Computed values

Q: What does r²SCAN+rVV10 give for KPrS2 (space group R-3m, no. 166) (remark: 4f levels left out)?
A: The theoretical Kane energy at the minimum direct band gap is 1.79 eV.

Q: What does r2SCAN give for Ga2MgN4Si (space group I-42m, no. 121)?
A: The theoretical Kane energy at the minimum direct band gap is 3.89 eV.

Task: estimate the r2SCAN result for magnesium phosphide (space group P-3m1, no. 164).
Answer: theoretical Kane energy at the minimum direct band gap 4.16 eV

Q: What does r2SCAN give for O6Se2Ti (space group P21/c, no. 14) (gap: HSE06, wavelength: 589, thickness: 500)?
A: The theoretical Kane energy at the minimum direct band gap is 0.23 eV.

Task: estimate the r²SCAN+U result for orthorhombic Gd2O5Ti.
Answer: theoretical Kane energy at the minimum direct band gap 0.36 eV, theoretical absorption onset relative to the band gap 0.18 eV, 589 nm birefringence 0.022 and n at 589 nm 2.18